First-principles data

Formula & Symmetry & Method & Remark & Result \\
\hline
wurtz-kesterite ZnAg$_{2}$SiS$_{4}$ & - & DFT-HSE06 & - & unit cell volume (Z = 2) 337.7 Å³ \\
Pt$_{6}$Ni$_{2}$Ge & C2/m & DFT-r2SCAN & - & cell volume (18 atoms) 258.3 Å³ \\
Sn$_{2}$Cu$_{2}$Ir$_{3}$Hf$_{3}$Sc$_{2}$Sb$_{3}$ & P3m1 & DFT-r2SCAN & - & volume of the unit cell 303.8 Å³; number of formula units Z 1 \\
RuTi$_{2}$CN$_{2}$ & Imm2 & DFT-PBEsol & doubtful: it relaxed to a cell whose proportions differ from the given one's by over 8% & cell volume (12 atoms) 116.1 Å³ \\
NiVTa$_{4}$ & Amm2 & DFT-PBEsol & - & volume of the conventional unit cell 188.3 Å³; number of atoms in the cell 12; volume per atom 15.69 Å³ \\
Ba2SrS3 & Immm & DFT-PBEsol & - & unit cell volume (12 atoms) 360.4 Å³ \\
MnGe$_{2}$O$_{8}$As & P1 & DFT-HSE06 & - & unit cell volume (Z = 1) 188.3 Å³; volume per atom 15.69 Å³ \\
Sb4SSeTe4 & Cm, #8 & rev-vdW-DF2 & - & unit-cell volume 602.1 Å³; number of formula units Z 2 \\